DFT results

r2SCAN predicts that LiPd6Pb [Fm-3m] has a total spin moment per formula unit of 0.00 μB. r2SCAN predicts that Mn3Fe4 [I4/mmm] (remark: the magnetic order is undecided) has a net magnetic moment of 3.80 μB/formula unit. HSE06 gives ferberite (FeWO4) [P2/c] (remark: other calculations of this phase find no net moment) a total magnetic moment of 4.00 μB/formula unit. r2SCAN gives Ba3Sr2In2Se6 [R-3m] a net magnetic moment of 0.00 μB per formula unit. r2SCAN+U gives TiIrF5 [R-3] (remark: the magnetic order is undecided) a magnetic moment per formula unit of 0.71 μB. PBEsol predicts that Li2CoRuSb2 [P-4m2] has a total magnetic moment per formula unit of 0.00 μB. OFR2 gives ZrCo5 [F-43m] a total magnetic moment per formula unit of 6.68 μB. r2SCAN+rVV10 predicts that CaO2 [I4/mmm] has a magnetic moment of 0.00 μB per formula unit. r2SCAN predicts that Mg2NbN3 [C2/m] has a net moment per formula unit of 0.00 μB. PBEsol gives BaB5O4 [Pmn21] a net magnetic moment of 0.00 μB per formula unit. HSE06 predicts that FeCoNi3 [Imm2] (remark: another spin order may be lower) has a magnetic moment of 7.21 μB/formula unit. r2SCAN gives Cs2SrTa2O7 [I4/mmm] a net moment per formula unit of 0.00 μB. r2SCAN gives Au2RuMoO6 [P21/m] a total spin moment of 0.00 μB per formula unit. HSE06+D3 gives Tl2Cu2GeS4 [C2] a magnetic moment per formula unit of 0.00 μB. r2SCAN+rVV10 gives GdBi3O6 [C2/m] a M_tot per f.u. of 0.00 μB. r2SCAN gives La2CoGaO6 [R-3] a total magnetic moment of 0.00 μB per formula unit.